{"compound": "orthorhombic S2SeTeZn4", "space_group": "Pmm2", "method": "BEEF-vdW", "remark": "doubtful: it relaxed to a cell whose proportions differ from the given one's by over 8%", "volume of the unit cell [Å³]": 203.2, "number of atoms in the cell": 8}
{"compound": "hexagonal CHf2P", "space_group": "P63/mmc", "method": "GGA-PBEsol", "unit cell volume (Z = 2) [Å³]": 118.4}
{"compound": "rhombohedral MgO (magnesia)", "space_group": "R-3m", "method": "rigid-ion Morse (force field)", "cell volume V (hexagonal axes, 48 atoms) [Å³]": 461.0}
{"compound": "triclinic Cd6Se5Te", "space_group": "P1", "method": "GGA-PBEsol", "unit cell volume (12 atoms) [Å³]": 309.0}
{"compound": "trigonal CdMgS2", "space_group": "P3m1", "method": "rMS-RPBEl", "conventional cell volume [Å³]": 99.15, "number of formula units Z": 1}
{"compound": "eta-Ti3N2", "space_group": "R-3m", "method": "r2SCAN+rVV10", "unit-cell volume (hexagonal axes) [Å³]": 166.2, "number of atoms in the cell": 15, "volume per atom [Å³]": 11.08}
{"compound": "ZrSiS", "space_group": "P4/nmm", "method": "MACE-MPA-0 (machine-learned potential)", "volume of the conventional unit cell [Å³]": 100.9, "number of formula units Z": 2}
{"compound": "triclinic F3GaRb", "space_group": "P-1", "method": "PET-MAD-S 1.6 (machine-learned potential)", "volume of the conventional unit cell (10 atoms) [Å³]": 189.6}